{"formula": "TbCoC2", "sg": "Amm2", "xc": "DFT-r2SCAN", "ΔE_hull [meV atom⁻¹]": 9, "density of states at the Fermi energy [per eV per atom]": 0.33, "bare Sommerfeld coefficient [mJ/(mol K²)]": 3.16, "D_calc [g/cm³]": 8.37}
{"formula": "CoSi", "sg": "P2₁/c", "case": "double counting: fixed, bands: r2scan, kelvin: 600", "xc": "r2SCAN+DMFT at 600 K with a fixed double counting, paramagnetic", "paramagnetic DMFT band gap [eV]": 0.0, "mass renormalisation factor within DMFT": 1.26, "electronic specific heat coefficient γ per formula unit from dynamical mean-field theory [mJ/(mol K²)]": 1.1, "maximum persistent local moment μ_loc (one Cartesian component, paramagnetic DMFT) [Bohr magnetons]": 0.06, "maximum DMFT instantaneous local moment √⟨m_z²⟩ [Bohr magnetons]": 1.28, "lab value": "CoSi (P213): Sommerfeld coefficient = 1.3 mJ/(mol K²)"}
{"formula": "Na2Cr2VTe6", "sg": "C2/m", "xc": "r2SCAN+rVV10", "ΔE_hull [meV atom⁻¹]": 53, "energy of cohesion [eV atom⁻¹]": 3.35, "density of states at the Fermi energy [per eV per atom]": 0.27, "bare Sommerfeld coefficient [mJ/(mol K²)]": 6.9, "D_calc [g/cm³]": 5.34, "formation energy with SOC [eV atom⁻¹]": -0.642}
{"formula": "Ga₅Au", "sg": "C2/m", "xc": "DFT-r2SCAN", "ΔE_hull [meV atom⁻¹]": 113, "energy of cohesion [eV atom⁻¹]": 2.94, "density of states at the Fermi energy [per eV per atom]": 0.30, "bare Sommerfeld coefficient [mJ/(mol K²)]": 4.32, "D_calc [g/cm³]": 8.31, "formation energy with SOC [eV atom⁻¹]": -0.010}
{"formula": "Np₂RbCl₈", "sg": "P1̄", "xc": "r2SCAN+rVV10", "ΔE_hull [meV atom⁻¹]": 1, "energy of cohesion [eV atom⁻¹]": 4.30, "density of states at the Fermi energy [per eV per atom]": 0.51, "bare Sommerfeld coefficient [mJ/(mol K²)]": 13.1, "D_calc [g/cm³]": 4.94, "formation energy with SOC [eV atom⁻¹]": -2.351}
{"formula": "IrZrSi", "sg": "Pnma", "xc": "DFT-PBEsol", "softest optical mode frequency at q = 0 (negative if unstable) [cm^-1]": 100.6, "mean linear expansion coefficient α at 300 K [×10⁻⁶ K⁻¹]": 6.850, "overall Grueneisen parameter (T = 300 K)": 1.873, "Cp at 300 K [J/(mol K)]": 69.24, "entropy at 298.15 K [J/(mol K)]": 87.03}
{"formula": "In₅P₃S₃", "sg": "Pmm2", "xc": "r2SCAN+rVV10", "vibrational contribution to the entropy at 50 K [J/(mol K)]": 59, "vibrational contribution to the entropy at 100 K [J/(mol K)]": 140, "vibrational contribution to the entropy at 200 K [J/(mol K)]": 271, "vibrational contribution to the entropy at 298 K [J/(mol K)]": 365, "vibrational contribution to the entropy at 600 K [J/(mol K)]": 548, "vibrational contribution to the entropy at 1000 K [J/(mol K)]": 685}
{"formula": "PtLa₂P₂", "sg": "P6₃/mmc", "xc": "DFT-r2SCAN", "ΔE_hull [meV atom⁻¹]": 7, "energy of cohesion [eV atom⁻¹]": 5.72, "density of states at the Fermi energy [per eV per atom]": 0.22, "bare Sommerfeld coefficient [mJ/(mol K²)]": 2.65, "D_calc [g/cm³]": 7.45, "formation energy with SOC [eV atom⁻¹]": -1.644}